Computed values

r2SCAN+rVV10 run on Ra4Pd (P2/m) finished: plasma frequency = 1.81 eV, rms Fermi velocity = 3.58 ×10⁵ m/s, resistivity times mean free path = 58.2 ×10⁻¹⁶ Ω m², lowest plasma frequency = 1.76 eV, highest plasma frequency = 1.84 eV, resistivity times mean free path along best axis = 51.6 ×10⁻¹⁶ Ω m²
r2SCAN+rVV10 run on Tl2OsCl4F2 (C2/m) finished: energy of formation = -1.34 eV per atom
r2SCAN run on GdGaO3 (R-3c) (remark: has imaginary modes) finished: most imaginary phonon frequency = -35 cm-1, highest phonon frequency = 727 cm-1
r2SCAN run on KGaSe2 (C2/c) finished: energy of formation = -1.10 eV per atom
r2SCAN run on Hf3V4P4 (Immm) finished: volume = 14.7 Å³ per atom
r2SCAN run on Ba2Ag6ZnGa (R-3m) finished: field gradient Vzz (Ba) = -4.78 ×10²¹ V/m², field gradient's asymmetry (Ba) = 0.00, quadrupole coupling size (Ba) = 27.3 MHz, highest NQR line (Ba) = 13.6 MHz, field gradient Vzz (Ag) = -9.94 ×10²¹ V/m², field gradient's asymmetry (Ag) = 0.44
r2SCAN+U run on CuMgP2O7 (P-1) finished: energy above hull = 0.0 meV/atom, density = 3.69 g/cm³
r2SCAN run on CaIn2F6 (C2/c) finished: electron mass (at 3° from c) = 0.72 m_e, electron mass (along b) = 3.7 m_e, electron mass (at 3° from the normal to the bc plane) = 5.6 m_e